IrRh₃ [P-6m2] was studied in rSCAN, where its density of states N(E) averaged over approximately E_F ± 0.2 eV equals 1.489 states/eV per atom and its mean Fermi velocity ⟨v_F⟩ equals 4.109 10⁵ m/s.
Within DFT (r2SCAN), Sr₂BaAl [P4mm] is found to have a density of states N(E) averaged over approximately E_F ± 0.2 eV of 0.781 states/eV per atom and a mean Fermi velocity ⟨v_F⟩ of 3.133 10⁵ m/s.
CaTiIr [P4/nmm] was studied in DFT (r2SCAN), where its density of states N(E) averaged over approximately E_F ± 0.2 eV equals 1.169 states/eV per atom, its orientationally averaged unscreened plasma frequency equals 2.953 eV, its Drude ħω_p (ab-plane component) equals 3.373 eV, its c-axis Drude plasma frequency equals 1.845 eV, its directionally averaged resistivity–mean free path product equals 14.75 10⁻¹⁶ Ω m² and its ab-plane ρ × λ equals 11.49 10⁻¹⁶ Ω m².
Within DFT (r2SCAN), CaCuFeGe₂ [I-4m2] (+2.4% biaxial strain in the (001) plane, other dimensions held) (remark: not the ground state) is found to have a density of states N(E) averaged over approximately E_F ± 0.2 eV of 0.461 states/eV per atom, a spin polarization ratio near the Fermi energy of -26.54 %, a max. atomic spin moment m_s of 2.814 Bohr magnetons, an elastic strain energy of 8.532 meV/atom and a mean in-plane stress σ_∥ (positive = tensile) of 3.548 GPa.